r2SCAN meta-GGA predicts that K2SrCdBi2 (space group P-4m2) has a unit cell volume (Z = 1) of 232.2 Å³.

PET-OMat-S (machine-learned potential) predicts that GaAl3PSbAs2 (space group Amm2) has a unit cell volume of 389.8 Å³ and a number of formula units Z of 2.

r2SCAN+rVV10 gives C5H5ON3 (space group P-1) a unit cell volume (28 atoms) of 256.8 Å³.

r2SCAN meta-GGA predicts that lithium indium diselenide (space group R-3m) has a unit cell volume (hexagonal axes, Z = 3) of 259.1 Å³.